We ran HSE06 on IrNdP (I41md, no. 109) and found that its density of states within about 0.2 eV of the Fermi level is 0.392 states/eV per atom, its spin polarisation near the Fermi level is 6.80 % and its largest spin moment on one atom is 3.030 μB. We ran TPSS on HfAl5 (Cmmm) (-1% uniaxial strain along [001]) and found that its density of states within about 0.2 eV of the Fermi level is 0.521 states/eV per atom, its energy relative to the unstrained cell is 0.398 meV/atom and its uniaxial stress, positive in tension is -1.050 GPa. We ran r2SCAN with HSE06 band edges on S on O's site in CaO2 (C2/c) and found that its unpaired electrons (charge +2) is 0.00, its unpaired electrons (charge +1) is 1 and its unpaired electrons (charge 0) is 0.00. We ran r2SCAN on plutonium disilicide (PuSi2) (P6/mmm, no. 191) (remark: not the ground state; doubtful: the cell isn't fully relaxed; without LO-TO splitting) and found that its highest zone-center phonon is 424 cm-1.